First-principles data

Calculations on VSiO3 (C2/c, monoclinic) with r²SCAN yield a total magnetic moment of 0.00 μB per formula unit.
With r2SCAN+rVV10, we obtain for orthorhombic MgSnN2 a total magnetic moment of 0.00 μB per formula unit.
Calculations on full-Heusler ZrCo2Ga (Fm-3m, cubic) with SOGGA (remark: other calculations of this phase find no net moment) yield a total magnetic moment of 0.99 μB per formula unit.
Calculations on HgFe2Br6Cl2 (P-3, trigonal) with r2SCAN+U+rVV10 yield a total magnetic moment of 0.00 μB per formula unit.
With r2SCAN+D4, we obtain for PSOF7 (P1) a total magnetic moment of 0.00 μB per formula unit.
Calculations on Yb2CuGe4O12 (P-1) with r²SCAN yield a total magnetic moment of 1.00 μB per formula unit.
Calculations on K3MoI6 (Fm-3m, cubic) with r²SCAN (remark: another spin order may be lower) yield a total magnetic moment of 3.0 μB per formula unit.
Calculations on NaCrO2 (C2/m, monoclinic) with LDA yield a total magnetic moment of 0.00 μB per formula unit.
With r²SCAN, we obtain for Ta3W6Mo (P2_1/m, monoclinic) a total magnetic moment of 0.00 μB per formula unit.
With WC, we obtain for RuCo3 (Cmmm, orthorhombic) (remark: another spin order may be lower) a total magnetic moment of 4.51 μB per formula unit.
Calculations on WRe2Ga3Si3 (Pmmn, orthorhombic) with r²SCAN yield a total magnetic moment of 0.00 μB per formula unit.
Calculations on Ba2MnZn2Sb2O2 (I4/mmm, tetragonal) with optB88-vdW (remark: other calculations of this phase find no net moment) yield a total magnetic moment of 4.88 μB per formula unit.
With HSE06, we obtain for La3Ga5O12 (Pm, monoclinic) a total magnetic moment of 0.00 μB per formula unit.
With r²SCAN, we obtain for AlB2-type BeB2 a total magnetic moment of 0.00 μB per formula unit.
With r2SCANh, we obtain for ZnGeN2 (P-4m2, tetragonal) a total magnetic moment of 0.00 μB per formula unit.
With r²SCAN, we obtain for CoSbTe (Pmn2_1, orthorhombic) a total magnetic moment of 0.00 μB per formula unit.